Computed values

1. trigonal CdSiMoO6 (space group P312, no. 149): DFT (r2SCAN) unit cell volume (Z = 1) 101.5 Å³
2. orthorhombic CuGaAsBr (space group I212121, no. 24): DFT-PBE conventional cell volume 398.3 Å³, number of atoms in the cell 16